Computed values

Q: What does r2SCAN+SOC give for electrons in KAlF4 (P21/m)?
A: The S at carrier concentration 1e+18 cm⁻³ and T = 900 K is -564 uV/K, the S at carrier concentration 1e+19 cm⁻³ and T = 900 K is -367 uV/K and the S at carrier concentration 1e+20 cm⁻³ and T = 900 K is -180 uV/K.

Task: estimate the r²SCAN result for the W-Fe-Al compound WFe4Al3 (P4/mmm).
Answer: Fe-projected spin moment magnitude from a calculation with spin-orbit coupling 2.19 μB